DFT results

[GGA-PBE] VWC2 in P-4m2, no. 115: unit-cell volume (4 atoms) = 49.11 Å³, volume per atom = 12.28 Å³
[PET-MAD-S 1.6 (machine-learned potential)] Ge4C in R-3m: unit-cell volume (hexagonal axes, 30 atoms) = 549.1 Å³
[r2SCAN+rVV10] CuC5 in Cmcm: unit-cell volume (24 atoms) = 235.9 Å³
[r²SCAN] VNa3S2Se2 in Cmm2, no. 35: unit-cell volume = 662.7 Å³, number of atoms in the cell = 16, volume per atom = 41.42 Å³
[r2SCAN+rVV10] InSBr in C2/m, no. 12: unit-cell volume = 341.6 Å³, number of atoms in the cell = 12
[r2SCAN+D4] Ge2Sb4Te3 in P-3m1: unit-cell volume (9 atoms) = 258.5 Å³
[PET-MAD-S 1.6 (machine-learned potential)] TaVSe5 in C2/m: unit-cell volume (Z = 4) = 886.6 Å³
[r²SCAN] Ni9Zn2Ga6Al in P6/mmm: unit-cell volume = 249.3 Å³, number of formula units Z = 1
[r²SCAN] VWZr2C4 in R3m, no. 160: unit-cell volume (hexagonal axes) = 270.3 Å³, number of atoms in the cell = 24
[r2SCAN+U] VO2F in P3121, no. 152: unit-cell volume (24 atoms) = 278.4 Å³
[PET-OMat-S (machine-learned potential)] LiCs2SbBr6 in Amm2, no. 38: unit-cell volume = 779.3 Å³, number of atoms in the cell = 20, volume per atom = 38.97 Å³
[r2SCAN+rVV10] FeCs3O3 in P21/m, no. 11: unit-cell volume = 359.2 Å³, number of formula units Z = 2
[rev-vdW-DF2] PbSnO2 in Imma: unit-cell volume = 308.2 Å³, number of atoms in the cell = 16
[r2SCAN+rVV10] Mo2In2N3 in P-6m2, no. 187: unit-cell volume = 94.01 Å³, number of formula units Z = 1
[r2SCAN+rVV10] Cs2ZrSnTe4 in P2/m: unit-cell volume = 301.0 Å³, number of atoms in the cell = 8
[PBEsol+D3(BJ)] CdZnS2 in P-4m2: unit-cell volume = 86.19 Å³, number of atoms in the cell = 4
[r²SCAN] InHgSb in C2/m, no. 12: unit-cell volume (Z = 4) = 329.2 Å³
[r²SCAN] RuMoNb6 in I4/mmm, no. 139: unit-cell volume (16 atoms) = 273.0 Å³, volume per atom = 17.06 Å³
[r²SCAN] Cr4Ta2Ge3C3 in C2/c, no. 15: unit-cell volume = 592.8 Å³, number of formula units Z = 4, volume per atom = 12.35 Å³
[r²SCAN] hilgardite-1A (Ca2B5O9Cl·H2O) in P1, no. 1: unit-cell volume = 205.4 Å³, number of formula units Z = 1
[vdW-DF3-opt2] In6CdZn2W3 in Fmmm, no. 69: unit-cell volume = 882.6 Å³, number of formula units Z = 4
[r²SCAN] SnCa2Te3 in P-3m1, no. 164: unit-cell volume (Z = 1) = 196.5 Å³
[r²SCAN] Ru2Tl2O7 in Fd-3m, no. 227: unit-cell volume = 1067 Å³, number of atoms in the cell = 88, volume per atom = 12.12 Å³
[r2SCAN+U] ZrCoK2O4 in I-4, no. 82: unit-cell volume (Z = 2) = 271.0 Å³, volume per atom = 16.94 Å³
[r²SCAN] Cs3Sb2Br9 in P-3m1: unit-cell volume = 539.4 Å³, number of formula units Z = 1, volume per atom = 38.53 Å³
[r²SCAN] TiSnPb2O6 in P4mm, no. 99: unit-cell volume (Z = 1) = 130.1 Å³
[r2SCAN+D3(BJ)] C8H8OSe2 in P-1, no. 2: unit-cell volume (38 atoms) = 409.5 Å³
[GGA-PBEsol] Sc2AsPO6 in R3m: unit-cell volume (hexagonal axes) = 427.6 Å³, number of atoms in the cell = 30
[r2SCAN+rVV10] C2H8NO3P in P212121, no. 19: unit-cell volume (60 atoms) = 506.4 Å³, volume per atom = 8.440 Å³
[GGA-PBEsol] BiGaCd2O6 in R3, no. 146: unit-cell volume (hexagonal axes, 30 atoms) = 369.1 Å³
[r²SCAN] Sn3La6O2 in I4/mmm, no. 139: unit-cell volume = 643.9 Å³, number of atoms in the cell = 22
[r2SCAN+D4] Bi3Al2Ga3Sb2 in C2, no. 5: unit-cell volume = 609.4 Å³, number of formula units Z = 2